Computed values

Formula  Symmetry  Method  Unit cell volume [Å³]  Number of formula units Z  Volume per atom [Å³]
InS  I4/mmm  PBEsol  174.0  4  21.75